Computed values

According to r2SCAN + spin-orbit coupling, holes in Au3NbTe2Se2 [Cmm2] (remark: The undoped crystal's own electrons and holes change the coefficient by 10 μV/K or more up to 10¹⁸ per cm³ at 900 K, and the second set's often at heavier doping and lower temperature too. Those values hang on the gap, and on giving electrons and holes the same relaxation time. r2SCAN usually makes a gap too narrow. HSE06 gives these bands a gap of 1.46 eV) has a Seebeck coefficient at 900 K (doping 1e+18 per cm³) of 584 μV/K, a Seebeck coefficient at 900 K (doping 1e+19 per cm³) of 407 μV/K, a Seebeck coefficient at 900 K (doping 1e+20 per cm³) of 239 μV/K and a Seebeck coefficient at 900 K (doping 1e+21 per cm³) of 124 μV/K. At the r2SCAN+U level, monoclinic Ca$_{2}$NiMnCm$_{2}$O$_{8}$ [Cm] shows a distance to the next valence band of its spin of 0.05 eV. According to r2SCAN shifted to the HSE06 gap, monoclinic ScIn$_{2}$F$_{5}$ [C2/c] has a refractive index at 589 nm (at 24° from c) of 1.87, a refractive index at 589 nm (at 58° from a) of 1.96 and a refractive index at 589 nm (along b) of 2.27. According to HSE06+BSE, trigonal BaCa$_{2}$I$_{6}$ [P$\bar{3}$1m] has a binding energy of the lowest direct exciton of 0.699 eV and a refractive index at 589 nm with excitons of 2.102. At the r2SCAN level, a (1 1 0)-oriented surface of tetragonal LiMg$_{4}$RhF$_{12}$ [I4$_{1}$md] shows a surface energy of 0.91 J/m². At the r2SCAN level, cubic Ga$_{4}$ON$_{3}$ [P$\bar{4}$3m] shows a volume of 11.9 Å³ per atom. According to r2SCAN, tetragonal RuAuZn$_{2}$ [P4/mmm] has a shear modulus of 76.6 GPa, a Young's modulus of 201 GPa, a Poisson ratio of 0.31, a density of 12.5 g/cm³, a hydrostatic bulk modulus of 176 GPa and a universal anisotropy index of 0.52. According to r2SCAN, cubic VFeRu$_{2}$ [Fm$\bar{3}$m] has a shear modulus of 125 GPa, a Young's modulus of 324 GPa, a Poisson ratio of 0.29, a density of 9.67 g/cm³, a hydrostatic bulk modulus of 256 GPa and a universal anisotropy index of 0.01. According to r2SCAN+SOC, cubic W$_{3}$Sn [Pm$\bar{3}$n] has a density of states within about 0.2 eV of the Fermi level of 0.515 states/eV per atom. At the LDA level, a neutral missing Ir atom in rhombohedral RuIrNi$_{2}$Al$_{4}$ [R$\bar{3}$m] (cell size N$_{atoms}$ = 32) shows a density of states within about 0.4 eV of the Fermi level of 0.411 states/eV per atom. According to r2SCAN + spin-orbit coupling, tetragonal Ga$_{4}$SnSb$_{2}$Te [I$\bar{4}$2m] (remark: The undoped crystal's own electrons and holes change the coefficient by 10 μV/K or more up to 10¹⁸ per cm³ at 600 K and up to 10¹⁹ at 900 K, and the second set's often at heavier doping and lower temperature too. Those values, of which some even have their sign reversed, hang on the gap, and on giving electrons and holes the same relaxation time. r2SCAN usually makes a gap too narrow. HSE06 gives these bands a gap of 0.63 eV) has a undoped conductivity over relaxation time (a, 300 K) of 0.0055 ×10¹⁸ per Ω m s, a undoped conductivity over relaxation time (a, 600 K) of 0.16 ×10¹⁸ per Ω m s, a undoped conductivity over relaxation time (a, 900 K) of 0.78 ×10¹⁸ per Ω m s, a undoped conductivity over relaxation time (c, 300 K) of 0.0056 ×10¹⁸ per Ω m s, a undoped conductivity over relaxation time (c, 600 K) of 0.16 ×10¹⁸ per Ω m s and a undoped conductivity over relaxation time (c, 900 K) of 0.76 ×10¹⁸ per Ω m s. According to PBEsol, hexagonal PtZn$_{2}$Si [P6$_{3}$/mmc] has a lowest optical phonon at the zone centre (negative if imaginary) of 47.55 cm⁻¹, a resistivity from phonons at 300 K (in the basal plane) of 15.58 μΩ cm, a resistivity from phonons at 300 K (along c) of 50.90 μΩ cm, an electron-phonon coupling constant λ of 0.424 and an electrons' mean free path at 300 K of 10.08 nm. At the r2SCAN with HSE06 band edges level, interstitial O in NdGa3(BO3)4 [R32] (remark: further charges may be stable) shows a zero phonon line (electron capture at charge -1) of 3.41 eV, a relaxation energy (electron capture at charge -1) of 1.31 eV, an emission peak if radiative (electron capture at charge -1) of 2.10 eV and an emission width at 300 K (electron capture at charge -1) of 0.93 eV. According to SevenNet-l3i5 (machine-learned potential), tetragonal CuCd$_{2}$GaSe$_{4}$ [I$\bar{4}$] ((110) in-plane biaxial strain of -1.2%) has an energy relative to the unstrained cell of 1.867 meV/atom and a mean in-plane stress, positive in tension of -0.955 GPa. At the r2SCAN level, rhombohedral gallia (Ga$_{2}$O$_{3}$) [R3m] ((0001) in-plane biaxial strain of -1.5%) shows a theoretical band gap of 2.87 eV. Experimentally, unstrained Ga2O3 (β, C2/m) has a band gap of 4.8 eV (298 K). According to r2SCAN+U, Ba2MnGe2O7 [P-421m] has an electron density of states mass of 0.43 m_e, an effective density of conduction states at 300 K of 7e+18 per cm³, a distance to the next conduction band of its spin of 1.84 eV, a hole density of states mass of 19 m_e, an effective density of valence states at 300 K of 2.1e+21 per cm³ and a distance to the next valence band of its spin of 0.45 eV. At the r2SCAN level, Sr2Cu2ZnO2Se2 [I4/mmm] shows a nearest neighbours (Zn–O) of 2.03 Å, a nearest neighbours (Cu–Se) of 2.51 Å and a nearest neighbours (Sr–O) of 2.59 Å. According to r2SCAN, tetragonal Y$_{5}$RhPd$_{4}$ [P4/mmm] has a theoretical band gap of 0.00 eV. At the r2SCAN level, trigonal SrZn$_{2}$F$_{6}$ [P$\bar{3}$1m] shows a vibrational free energy (50 K) of 44 meV/atom, a vibrational free energy (100 K) of 41 meV/atom, a vibrational free energy (200 K) of 26 meV/atom, a vibrational free energy (298 K) of 3 meV/atom, a vibrational free energy (600 K) of -111 meV/atom and a vibrational free energy (1000 K) of -320 meV/atom. According to r2SCAN, hexagonal ScCu$_{3}$Zn$_{2}$ [P6$_{3}$/mmc] has a states at the Fermi level of 0.50 per eV per atom. According to HSE06, monoclinic Mn$_{2}$ZrTe$_{4}$ [C2/m] has a theoretical band gap of 0.10 eV. At the PBEsol level, monoclinic Si$_{3}$C [C2/m] shows a lowest optical phonon at the zone centre (negative if imaginary) of -55.21 cm⁻¹. At the r2SCAN + spin-orbit coupling level, trigonal RbCu$_{3}$O$_{2}$ [P$\bar{3}$m1] shows a r2SCAN gap with the coupling of 1.60 eV. According to r2SCAN+U shifted to the HSE06 gap, trigonal BaFePuO$_{6}$ [P$\bar{3}$1c] has a refractive index at 589 nm (across c) of 2.42 and a refractive index at 589 nm (along c) of 2.14.